Calculated properties

With r²SCAN, we obtain for kesterite-type Ag2ZnGeS4 a unit cell volume (16 atoms) of 343.5 Å³ and a volume per atom of 21.47 Å³.
Calculations on BeZn2CdSeTe3 [Pm] with PBEsol+D3 yield a unit cell volume of 205.1 Å³ and a number of formula units Z of 1.
Calculations on MgNb2 [P6_3/mmc, no. 194] with MACE-MPA-0 (machine-learned potential) yield a unit cell volume (6 atoms) of 110.1 Å³ and a volume per atom of 18.35 Å³.
With EAM (force field), we obtain for AgAl [P6_3/m, no. 176] a unit cell volume (Z = 6) of 225.2 Å³.
With r²SCAN, we obtain for Bi2In2Ga3SnO11 [P3m1, no. 156] a unit cell volume of 253.1 Å³ and a number of atoms in the cell of 19.
Calculations on InBSb2 [P3m1, no. 156] with GGA-PBEsol yield a unit cell volume of 288.5 Å³ and a number of formula units Z of 3.
Calculations on SrIn3 [P63/mmc] with r²SCAN yield a unit cell volume (Z = 2) of 231.3 Å³.
With TPSS, we obtain for theta-TaN [P-6m2, no. 187] a unit cell volume (Z = 1) of 21.79 Å³.
With r²SCAN, we obtain for TiPd8Cu2 [C2/m] a unit cell volume (22 atoms) of 315.3 Å³.
Calculations on K3Na3Bi2 [Cm] with PET-OMat-S (machine-learned potential) yield a unit cell volume of 621.6 Å³, a number of formula units Z of 2 and a volume per atom of 38.85 Å³.
With r²SCAN, we obtain for SnSi5C2 [P-42m, no. 111] a unit cell volume of 123.5 Å³, a number of formula units Z of 1 and a volume per atom of 15.44 Å³.
With BEEF-vdW, we obtain for LiMnSbO [Pmma, no. 51] a unit cell volume (8 atoms) of 134.2 Å³.
With optB88-vdW, we obtain for trirutile NiTa2O6 a unit cell volume (Z = 2) of 206.5 Å³.
Calculations on ZrTaCu2 [P4mm, no. 99] with EAM (force field) yield a unit cell volume (12 atoms) of 184.2 Å³ and a volume per atom of 15.35 Å³.
With r²SCAN, we obtain for K2Pd3F12 [P-1, no. 2] a unit cell volume of 242.8 Å³, a number of atoms in the cell of 17 and a volume per atom of 14.28 Å³.
Calculations on ZrTaAlC [P63mc] with r²SCAN yield a unit cell volume (8 atoms) of 125.1 Å³ and a volume per atom of 15.64 Å³.